DFT results

When Ge₂La₂RhRu (P-4m2, No. 115) is calculated with DFT-r2SCAN, the magnetic moment is 0.00 μB/formula unit.

We ran DFT-PBEsol on BrCa₂Sb (Fm-3m, No. 225) and found that its total spin moment is 0.00 μB/formula unit.

When Cr₂HgS₄ (Fd-3m, No. 227) is calculated with DFT-r2SCAN, the total magnetic moment is 6.00 μB per formula unit.

When BaBiPt (P-6m2, No. 187) is calculated with DFT-PBEsol, the total spin moment is 0.00 μB/formula unit.

We ran r2SCAN+U on HgK₄NiO₄ (I4₁/amd, No. 141) and found that its total magnetic moment is 0.00 μB/formula unit.

When P₂S₆Sn (R3, No. 146) is calculated with rev-vdW-DF2, the magnetic moment per formula unit is 0.00 μB.

We ran HISS on Al₂Co₃Hf₃InIr₃ (Imm2, No. 44) (remark: another spin order may be lower) and found that its net magnetic moment is 3.0 μB per formula unit.

When CoFeO₆Pb₂ (Fm-3m, No. 225) is calculated with rSCAN (remark: another spin order may be lower), the total magnetic moment per formula unit is 5.97 μB.